{"compound": "orthorhombic As2O3", "space_group": "Fdd2", "method": "HSE", "computed band gap [eV]": 4.72, "lab value": "As2O3 (phase not stated): band gap 4.0 eV"}